[PBEsol+DMFT at 600 K with a fixed double counting] Ti2Se (Pnma): magnetic-ion contribution to the states at the poorer edge of the DMFT gap (0 if there is no gap or a wide band sets it) = 0.00 %
[PBEsol+DMFT at 600 K with a fixed double counting] Co₂TiIn (P6₃/mmc): magnetic-ion contribution to the states at the poorer edge of the DMFT gap (0 if there is no gap or a wide band sets it) = 0.00 %
[r2SCAN+DMFT at 600 K] VSiO₃ (R3̄), double counting: following, bands: r2scan, kelvin: 600: magnetic-ion contribution to the states at the poorer edge of the DMFT gap (0 if there is no gap or a wide band sets it) = 93 %
[r2SCAN+DMFT at 600 K with a fixed double counting] Ni₅Ge₂ (P6₃cm): magnetic-ion contribution to the states at the poorer edge of the DMFT gap (0 if there is no gap or a wide band sets it) = 0.00 %
[r2SCAN+DMFT at 600 K with a fixed double counting] Ca₂NiCoN₂ (Pmmm), double counting: fixed, bands: r2scan, kelvin: 600: magnetic-ion contribution to the states at the poorer edge of the DMFT gap (0 if there is no gap or a wide band sets it) = 0.00 %
[PBEsol+DMFT at 600 K with a fixed double counting] Zr₂Mn₃Ni (P6₃/mmc), double counting: fixed, bands: pbesol, kelvin: 600: magnetic-ion contribution to the states at the poorer edge of the DMFT gap (0 if there is no gap or a wide band sets it) = 0.00 %
[r2SCAN+DMFT at 600 K with a fixed double counting] La₂Co₃Ru (C2/m), double counting: fixed, bands: r2scan, kelvin: 600: magnetic-ion contribution to the states at the poorer edge of the DMFT gap (0 if there is no gap or a wide band sets it) = 0.00 %
[r2SCAN+DMFT at 600 K with a fixed double counting] CaCo₂GeN (Cmcm): magnetic-ion contribution to the states at the poorer edge of the DMFT gap (0 if there is no gap or a wide band sets it) = 0.00 %
[PBEsol+DMFT at 600 K with J = 1 eV and a fixed double counting] Ti₅Mn₇ (P3̄m1), j: 1.0, double counting: fixed, bands: pbesol, kelvin: 600: magnetic-ion contribution to the states at the poorer edge of the DMFT gap (0 if there is no gap or a wide band sets it) = 0.00 %
[PBEsol+DMFT at 600 K with a fixed double counting] ScNi₂Si₂ (I4/mmm): magnetic-ion contribution to the states at the poorer edge of the DMFT gap (0 if there is no gap or a wide band sets it) = 0.00 %
[r2SCAN+DMFT at 600 K] ScMo₂(BO₃)₃ (P3̄c1), double counting: following, bands: r2scan, kelvin: 600: magnetic-ion contribution to the states at the poorer edge of the DMFT gap (0 if there is no gap or a wide band sets it) = 80 %
[PBEsol+DMFT at 600 K with a fixed double counting] FeB-type YNi: magnetic-ion contribution to the states at the poorer edge of the DMFT gap (0 if there is no gap or a wide band sets it) = 0.00 %
[r2SCAN+DMFT at 600 K with a fixed double counting] Ti₁₂Fe₁₂N₅ (F4̄3m), double counting: fixed, bands: r2scan, kelvin: 600: magnetic-ion contribution to the states at the poorer edge of the DMFT gap (0 if there is no gap or a wide band sets it) = 0.00 %
[r2SCAN+DMFT at 600 K with a fixed double counting] FeCuSb (R3m), double counting: fixed, bands: r2scan, kelvin: 600: magnetic-ion contribution to the states at the poorer edge of the DMFT gap (0 if there is no gap or a wide band sets it) = 0.00 %, site-averaged persistent magnetic moment μ_Fe in DMFT = 2.60 Bohr magnetons
[r2SCAN+DMFT at 600 K with a fixed double counting] Ca₃Pd₇As₄ (C2/m): magnetic-ion contribution to the states at the poorer edge of the DMFT gap (0 if there is no gap or a wide band sets it) = 0.00 %
[PBEsol+DMFT at 600 K with a fixed double counting] Ni23B6 (Fm-3m), double counting: fixed, bands: pbesol, kelvin: 600: magnetic-ion contribution to the states at the poorer edge of the DMFT gap (0 if there is no gap or a wide band sets it) = 0.00 %